ordered Hf₀.₇₅Ti₀.₂₅Ru [Pmmm] was studied in DFT (r2SCAN), where its colour CIELAB (L*) equals 78, its colour CIELAB (a*) equals 1, its colour CIELAB (b*) equals 2 and its colour CIELAB (C*) equals 2.
Within r²SCAN+rVV10, La₂GeP [Cmcm] is found to have a colour CIELAB (L*) of 67, a colour CIELAB (a*) of -1, a colour CIELAB (b*) of -1 and a colour CIELAB (C*) of 1.
Within DFT (r2SCAN), CaAc₂Si₂ [P4/mbm] is found to have a colour CIELAB (L*) of 76, a colour CIELAB (a*) of 3, a colour CIELAB (b*) of 6 and a colour CIELAB (C*) of 7.
Within r²SCAN+rVV10, Cs2HgCl [Cmcm] is found to have a colour CIELAB (L*) of 40, a colour CIELAB (a*) of 15, a colour CIELAB (b*) of 16 and a colour CIELAB (C*) of 22.
CaYGa [Cmcm] was studied in DFT (r2SCAN), where its colour CIELAB (L*) equals 75, its colour CIELAB (a*) equals -4, its colour CIELAB (b*) equals 4 and its colour CIELAB (C*) equals 5.
Sc₅PdGa₂ [I4/mcm] was studied in DFT (r2SCAN), where its colour CIELAB (L*) equals 76, its colour CIELAB (a*) equals 3, its colour CIELAB (b*) equals 14 and its colour CIELAB (C*) equals 14.
Within DFT (r2SCAN), LaZr₂Rh₂ [I4/mmm] is found to have a colour CIELAB (L*) of 77, a colour CIELAB (a*) of 1, a colour CIELAB (b*) of 3 and a colour CIELAB (C*) of 3.
Within DFT (r2SCAN), Zn₂In₂Sn [P2/m] is found to have a colour CIELAB (L*) of 94, a colour CIELAB (a*) of 0.00, a colour CIELAB (b*) of 0.00 and a colour CIELAB (C*) of 1.
Within DFT (r2SCAN), Ag₄Zn₅Sn [Immm] is found to have a colour CIELAB (L*) of 87, a colour CIELAB (a*) of 3, a colour CIELAB (b*) of 10 and a colour CIELAB (C*) of 10.
Y₂Pd₁₅Ag₂ [R-3m] was studied in DFT (r2SCAN), where its colour CIELAB (L*) equals 80, its colour CIELAB (a*) equals 2, its colour CIELAB (b*) equals 2 and its colour CIELAB (C*) equals 3.
TaNbPt14 [P4/mmm] was studied in DFT (r2SCAN), where its colour CIELAB (L*) equals 86, its colour CIELAB (a*) equals 0.00, its colour CIELAB (b*) equals 4 and its colour CIELAB (C*) equals 4.
Ba₂Pd₄SnSb₃ [P-4m2] was studied in DFT (r2SCAN), where its colour CIELAB (L*) equals 74, its colour CIELAB (a*) equals 8, its colour CIELAB (b*) equals 29 and its colour CIELAB (C*) equals 30.